DFT results

At the WC level, Co2Sn3 in No. 194 (remark: doubtful: it includes the strain energy of another functional's geometry) shows a formation energy from the elements of 0.0 eV atom⁻¹.

According to r2SCAN with spin–orbit coupling, electrons in K2PdSe2 in Immm (remark: The undoped crystal's own electrons and holes change the coefficient by 10 μV/K or more up to 10¹⁸ per cm³ at 900 K, and the second set's often at heavier doping and lower temperature too. Those values hang on the gap, and on giving electrons and holes the same relaxation time. r2SCAN usually makes a gap too narrow. HSE06 gives these bands a gap of 1.62 eV) has a Seebeck coefficient S at T = 900 K and doping concentration 1e+18 cm⁻³ of -514 μV K⁻¹, a Seebeck coefficient S at T = 900 K and doping concentration 1e+19 cm⁻³ of -510 μV K⁻¹, a Seebeck coefficient S at T = 900 K and doping concentration 1e+20 cm⁻³ of -318 μV K⁻¹ and a Seebeck coefficient S at T = 900 K and doping concentration 1e+21 cm⁻³ of -126 μV K⁻¹.

At the r²SCAN level, H6RuSr2 in No. 225 (+3% biaxial strain in the (001) plane) shows a softest optical mode frequency at q = 0 (negative if unstable) of 121.7 1/cm, an average electronic part of the relative permittivity of 3.937, a polarization-averaged long-wavelength refractive index of 1.984 and a ne − no of -0.011.

According to r2SCAN+U+rVV10, I6MnPb2 in No. 162 has an E_hull of 13 meV per atom, a crystal density of 5.67 g/cm³ and an E_form (SOC) of -0.694 eV atom⁻¹.

At the r²SCAN level, AcP5 in No. 11 shows an effective mass of electrons of 0.49 m_e.

At the r²SCAN level, As2Ce2N2U in No. 12 shows a modulus of the nitrogen nuclear quadrupole coupling e²Qq/h of 0.425 MHz and a position of the highest-frequency peak in the nitrogen NQR spectrum of 0.364 MHz.

At the r2SCAN+rVV10 level, InSbTe3 in P21/m (at 300 K) shows a frequency below which phonons contribute 50% of κL in 100 nm grains of 32 1/cm and a frequency below which phonons contribute 90% of κL in 100 nm grains of 92 1/cm.

At the r²SCAN level, BeZn3Te4 in I-42m (+1% biaxial strain in the (001) plane) shows a static εr of 10.

According to r2SCAN+rVV10, 2L-Cu2Cl(OH)3 has an energy per unit area required to separate the layers of 0.694 J/m2, an interlayer shear force constant per unit area of 39.9 GPa/nm and a vertical gap between the layers' outermost atomic centres of 1.491 Å.

According to HSE, Ni on Zn's site in BeZnSi2P4 in I-4 has a trap level Et − Ev (0/+) of 0.06 eV, a trap depth Ec − Et (0/+) of 1.91 eV, a trap level Et − Ev (-/0) of 1.17 eV and a trap depth Ec − Et (-/0) of 0.80 eV.

According to HSE, BiBr6CdCs in No. 149 has a theoretical smallest valence-to-conduction band gap at the same k-point of 4.468 eV, a G_Hill of 4.13 GPa, a VRH Young's modulus of 11.02 GPa, a second-order elastic constant C11 of 22.14 GPa, a second-order elastic constant C12 of 11.76 GPa and a second-order elastic constant C13 of 7.82 GPa.

At the HSE level, TiO2 (titania) in No. 63 shows a theoretical smallest valence-to-conduction band separation at the same k-point of 4.13 eV. As measured, TiO2 (anatase, I41/amd) has a smallest direct gap of 3.5 eV.